Calculated properties

Q: What does r²SCAN give for the point defect V_O⁰ in trirutile-type MgTa₂O₆ (Wyckoff 8j, x = 0.3, y = 0.3, z = 0.32, oxygen-rich growth)?
A: The defect formation energy without geometry optimisation is 7.11 eV and the net magnetic moment change Δμ is 0.0 μB.

Task: estimate the r²SCAN result for Pd₃Pt₄Sb (I4/mmm, no. 139).
Answer: zz component of the Sb electric-field-gradient tensor in its principal axis system -2.38 ×10²¹ V/m², asymmetry parameter of the electric field gradient at Sb 0.00, unsigned quadrupole coupling constant (QCC) of Sb 31.2 MHz and highest pure quadrupole resonance frequency of antimony 9.36 MHz

Q: What does r2SCAN with HSE06 band edges give for Li on Cd's site in Na6CdCl8 (Fm-3m)?
A: The FWHM at 300 K of the luminescence from electron capture by a centre of charge 0 is 0.73 eV.

Task: estimate the r²SCAN result for Pd2Pt3B2 (C2/m).
Answer: nearest-neighbour bond length d(Pt–B) 2.12 angstrom and nearest-neighbour bond length d(Pd–B) 2.14 angstrom

Q: What does r²SCAN give for LiEuYSe₃ (C2/m, no. 12)?
A: The magnetic moment per atom is 0.0 μB per atom.

Task: estimate the r²SCAN result for LiMgPdSn (F-43m).
Answer: mean Li Bader volume 3.5 Å^3, mean Mg Bader volume 6.4 Å^3, mean Pd Bader volume 28.2 Å^3 and mean Sn Bader volume 29.2 Å^3

Q: What does r²SCAN give for Y₂Rh₃ZnSi₄ (P-4m2, no. 115)?
A: The reflectivity at 450 nm is 39 %, the reflectivity at 550 nm is 44 %, the reflectivity at 633 nm is 55 % and the reflectivity at 650 nm is 56 %.

Task: estimate the HSE result for Sc₃Ru₂Cu (Cmmm, no. 65) (remark: doubtful: it includes the strain energy of another functional's geometry).
Answer: E_form -0.6 eV atom⁻¹